Calculated properties

Within r2SCAN, Os3O8 in No. 65 is found to have a calculated bandgap of 0.00 eV. BaMn2P2O8 in No. 148 was studied in r2SCAN+U (remark: without LO-TO splitting), where its maximum zone-center phonon frequency (no LO-TO splitting) equals 1170 1/cm.